Simulation summary

triclinic C₁₂H₁₂Cl₃N₂Sb (P1̄, No. 2)
functional: r2SCAN + spin-orbit coupling
spin-orbit-induced spin splitting in the valence band: 0.00 meV
valence-band spin-splitting coefficient α: 0.00 eV Å
SOC-induced conduction-band spin splitting: 0.00 meV
conduction-band spin-splitting coefficient α: 0.00 eV Å

orthorhombic InSn₂SbSe₅ (Cmc2₁, No. 36)
functional: r2SCAN + spin-orbit coupling
spin-orbit-induced spin splitting in the valence band: 57 meV
SOC-induced conduction-band spin splitting: 0.00 meV
conduction-band spin-splitting coefficient α: 0.21 eV Å

orthorhombic CsNa₂As (Pmmn, No. 59)
functional: r2SCAN + spin-orbit coupling
spin-orbit-induced spin splitting in the valence band: 0.00 meV
valence-band spin-splitting coefficient α: 0.00 eV Å
SOC-induced conduction-band spin splitting: 0.00 meV
conduction-band spin-splitting coefficient α: 0.00 eV Å

Cu2ZnO4 (I41/amd)
functional: r2SCAN + spin-orbit coupling
spin-orbit-induced spin splitting in the valence band: 0.00 meV
valence-band spin-splitting coefficient α: 0.00 eV Å
SOC-induced conduction-band spin splitting: 0.00 meV
conduction-band spin-splitting coefficient α: 0.00 eV Å

C6H4O2NCl (P-1)
functional: r2SCAN + spin-orbit coupling
spin-orbit-induced spin splitting in the valence band: 0.00 meV
valence-band spin-splitting coefficient α: 0.00 eV Å
SOC-induced conduction-band spin splitting: 0.00 meV
conduction-band spin-splitting coefficient α: 0.00 eV Å

monoclinic Sb₄O₅F₂ (P2₁/c, No. 14)
functional: r2SCAN + spin-orbit coupling
spin-orbit-induced spin splitting in the valence band: 0.00 meV
valence-band spin-splitting coefficient α: 0.00 eV Å
SOC-induced conduction-band spin splitting: 0.00 meV
conduction-band spin-splitting coefficient α: 0.00 eV Å

orthorhombic In₄Se₃ (Pnnm, No. 58)
functional: r2SCAN + spin-orbit coupling
spin-orbit-induced spin splitting in the valence band: 0.00 meV
valence-band spin-splitting coefficient α: 0.00 eV Å
SOC-induced conduction-band spin splitting: 0.00 meV
conduction-band spin-splitting coefficient α: 0.00 eV Å

dolomite-type SrSn(BO₃)₂
functional: r2SCAN + spin-orbit coupling
spin-orbit-induced spin splitting in the valence band: 0.00 meV
valence-band spin-splitting coefficient α: 0.00 eV Å
SOC-induced conduction-band spin splitting: 0.00 meV
conduction-band spin-splitting coefficient α: 0.00 eV Å

rhombohedral CsGeAt₃ (R3m, No. 160)
functional: r2SCAN + spin-orbit coupling
spin-orbit-induced spin splitting in the valence band: 28 meV
valence-band spin-splitting coefficient α: 0.68 eV Å
SOC-induced conduction-band spin splitting: 67 meV

triclinic C₃₂H₁₆Cl₂N₈Sn (P1̄, No. 2)
functional: r2SCAN + spin-orbit coupling
spin-orbit-induced spin splitting in the valence band: 0.00 meV
valence-band spin-splitting coefficient α: 0.00 eV Å
SOC-induced conduction-band spin splitting: 0.00 meV
conduction-band spin-splitting coefficient α: 0.00 eV Å

ThCl4 (I41/amd)
functional: r2SCAN + spin-orbit coupling
spin-orbit-induced spin splitting in the valence band: 0.00 meV
valence-band spin-splitting coefficient α: 0.00 eV Å
SOC-induced conduction-band spin splitting: 0.00 meV
conduction-band spin-splitting coefficient α: 0.00 eV Å

orthorhombic RbNa₂NpO₅ (Immm, No. 71)
functional: r2SCAN + spin-orbit coupling
spin-orbit-induced spin splitting in the valence band: 0.00 meV
valence-band spin-splitting coefficient α: 0.00 eV Å
SOC-induced conduction-band spin splitting: 0.00 meV
conduction-band spin-splitting coefficient α: 0.00 eV Å